r2SCAN with HSE06 band edges run on Sr3W2O9 (C2/c), interstitial W (remark: further charges may be stable) finished: unpaired electron number in the q = +6 state = 0.00, unpaired electron number in the q = +5 state = 1, unpaired electron number in the q = +4 state = 0.00, unpaired electron number in the q = +2 state = 0.00, unpaired electron number in the q = +1 state = 1, unpaired electron number in the q = 0 state = 2
r2SCAN+rVV10 with HSE06 band edges run on monoclinic MgPSeS₂ (C2/m), As on the S site (AsS) finished: unpaired electron number in the q = +3 state = 0.00, unpaired electron number in the q = +1 state = 0.00, unpaired electron number in the q = 0 state = 1, unpaired electron number in the q = -1 state = 0.00
r2SCAN with HSE06 band edges run on hexagonal BaGeTeO₆ (P6̄c2), Te vacancy (VTe) finished: unpaired electron number in the q = +1 state = 3, unpaired electron number in the q = 0 state = 0.00, unpaired electron number in the q = -1 state = 1, unpaired electron number in the q = -2 state = 0.00, unpaired electron number in the q = -3 state = 1, unpaired electron number in the q = -4 state = 0.00
r2SCAN with HSE06 band edges run on tetragonal BaSr₂GaO₄F (I4/mcm), La on the Sr site (LaSr) finished: unpaired electron number in the q = +1 state = 0.00, unpaired electron number in the q = 0 state = 1, unpaired electron number in the q = -1 state = 0.00